Calculated properties

AgInS<sub>2</sub> [R3m]; r2SCAN; unit cell volume (hexagonal axes): 263.0 Å³; number of atoms in the cell: 12
Cs<sub>2</sub>SnAs<sub>2</sub> [Ibam]; r²SCAN+rVV10; cell volume V (20 atoms): 785.4 Å³; volume per atom: 39.27 Å³